Simulation summary

Crystal & Space group & System & Functional & Remark & Result \\
\hline
RbNa$_{7}$Co$_{2}$O$_{6}$ & C2/m & T/K = 300 & r2SCAN+U & - & phonon thermal conductivity (κ$_{ph}$) 1.4 W/(m K); lattice contribution to thermal conductivity in the isotopically pure limit 1.4 W/(m K); κ$_{lat}$ (grain size 100 nm) 1.3 W/(m K); lattice heat diffusivity 0.62 mm²/s; C$_{V}$/V 2.30 MJ/(m³ K); mode-heat-capacity-weighted average anharmonic linewidth as a percentage of frequency 6.7 \\
Sr$_{3}$Mg$_{2}$Cu$_{2}$P$_{4}$ & P$\bar{3}$m1 & T/K = 600 & r2SCAN meta-GGA & - & phonon thermal conductivity (κ$_{ph}$) 2.1 W/(m K); lattice contribution to thermal conductivity in the isotopically pure limit 2.1 W/(m K); κ$_{lat}$ (grain size 100 nm) 1.7 W/(m K); lattice heat diffusivity 1.1 mm²/s; C$_{V}$/V 1.86 MJ/(m³ K); mode-heat-capacity-weighted average anharmonic linewidth as a percentage of frequency 3.5 \\
Mn$_{3}$O$_{2}$F$_{4}$ & P4$_{2}$/mnm & T/K = 300 & r2SCAN+U & - & lattice thermal conductivity κ$_{L}$ in the a direction 6.5 W/(m K); lattice thermal conductivity along the b axis 6.5 W/(m K); κ$_{lat}$ (c axis) 11 W/(m K) \\
Ba$_{2}$WO$_{5}$ & Pnma & T/K = 300 & r2SCAN meta-GGA & - & phonon thermal conductivity (κ$_{ph}$) 1.5 W/(m K); lattice contribution to thermal conductivity in the isotopically pure limit 1.5 W/(m K); κ$_{lat}$ (grain size 100 nm) 1.4 W/(m K); lattice heat diffusivity 0.68 mm²/s; C$_{V}$/V 2.19 MJ/(m³ K); mode-heat-capacity-weighted average anharmonic linewidth as a percentage of frequency 4.3 \\
beta-iron monoboride & Pnma & T/K = 600 & r2SCAN meta-GGA & metallic, and in good metals electrons carry most of the heat; the lattice part leaves out scattering by electrons, so may be too high & lattice thermal conductivity κ$_{L}$ in the a direction 12 W/(m K); lattice thermal conductivity along the b axis 20 W/(m K); κ$_{lat}$ (c axis) 15 W/(m K) \\
La$_{2}$Ni$_{2}$O$_{5}$ & P4$_{2}$/m & T/K = 600 & r2SCAN+U & - & phonon thermal conductivity (κ$_{ph}$) 5.0 W/(m K); lattice contribution to thermal conductivity in the isotopically pure limit 5.0 W/(m K); κ$_{lat}$ (grain size 100 nm) 3.6 W/(m K); lattice heat diffusivity 1.7 mm²/s; C$_{V}$/V 2.96 MJ/(m³ K); mode-heat-capacity-weighted average anharmonic linewidth as a percentage of frequency 2.2 \\
YbAgO2 & R-3m & at 600 K & r2SCAN meta-GGA & - & lattice thermal conductivity κ$_{L}$ in the a direction 5.4 W/(m K); lattice thermal conductivity along the b axis 5.4 W/(m K); κ$_{lat}$ (c axis) 5.7 W/(m K) \\
Li2CdGeO4 & Pmn21 & at 300 K & r2SCAN meta-GGA & - & phonon thermal conductivity (κ$_{ph}$) 7.0 W/(m K); lattice contribution to thermal conductivity in the isotopically pure limit 7.2 W/(m K); κ$_{lat}$ (grain size 100 nm) 4.2 W/(m K); lattice heat diffusivity 2.7 mm²/s; C$_{V}$/V 2.64 MJ/(m³ K); mode-heat-capacity-weighted average anharmonic linewidth as a percentage of frequency 1.7 \\